According to DFT-r2SCAN, orthorhombic BaSrZn2O4 (Pmn21) has a volume of the conventional unit cell (16 atoms) of 234.4 Å³.
According to DFT-PBEsol, SbRhF6 (R-3) has a volume of the conventional unit cell (hexagonal axes, 24 atoms) of 359.6 Å³.
According to DFT-r2SCAN, LiMgVO4 (Cmcm) has a volume of the conventional unit cell of 299.6 Å³, a number of formula units Z of 4 and a volume per atom of 10.70 Å³.
At the DFT (LDA) level, hexagonal Hf3Ti2Ga3 (P63/mcm) shows a volume of the conventional unit cell (16 atoms) of 273.6 Å³.
According to MEAM (force field), orthorhombic Mn2FeNi3 (Pmmm) has a volume of the conventional unit cell (6 atoms) of 69.81 Å³.
At the DFT-PBEsol level, tetragonal ZrGeSi2Se8 (I-4) shows a volume of the conventional unit cell (Z = 2) of 524.8 Å³.
According to SevenNet-l3i5 (machine-learned potential), tetragonal Ba2RuNbO6 (P4/mmm) has a volume of the conventional unit cell (10 atoms) of 138.8 Å³.
At the DFT-PBEsol level, monoclinic InNbP2O8 (C2/m) shows a volume of the conventional unit cell (Z = 2) of 374.0 Å³.
According to DFT-r2SCAN, hexagonal Ca2Cu3Ga (P63/mmc) has a volume of the conventional unit cell (Z = 2) of 212.2 Å³ and a volume per atom of 17.68 Å³.
According to r2SCAN+rVV10, B2 TaRu has a volume of the conventional unit cell (2 atoms) of 31.35 Å³.
According to r2SCAN+rVV10, orthorhombic CaIn2Te4 (Cccm) has a volume of the conventional unit cell of 949.8 Å³ and a number of atoms in the cell of 28.
At the DFT-r2SCAN level, CoNi3 (I4/mmm) shows a volume of the conventional unit cell (Z = 2) of 84.36 Å³.